{"formula": "BiTa7O19", "sg": "P-6c2", "case": "Ta vacancy, site 2c at 1/3 2/3 0, in the growth that favours it most", "xc": "r²SCAN with HSE06 band edges", "defect formation energy at mid-gap [eV]": 4.05}
{"formula": "Sr2TbAlSe5", "sg": "Cmc21", "case": "Al on Tb's site, in the growth that favours it most", "xc": "r²SCAN+rVV10 with HSE06 band edges", "defect formation energy at mid-gap [eV]": 0.73}
{"formula": "monoclinic Al₂Si₂O₇", "sg": "C2/m, No. 12", "case": "Al_Si, in the growth limit that most favours this defect", "xc": "r²SCAN with HSE06 band edges", "remark": "The perfect crystal gains by a distortion that a defect or a carrier set off in another calculation, so it is probably unstable at 0 K, and these numbers are for the undistorted form", "defect formation energy at mid-gap [eV]": -0.16}
{"formula": "Ba2SiSe4", "sg": "P21/m", "case": "La on Ba's site, site 2e at 0.21 0.25 0.04, in the growth that favours it most", "xc": "r²SCAN+rVV10 with HSE06 band edges", "remark": "further charges may be stable", "defect formation energy at mid-gap [eV]": 0.31}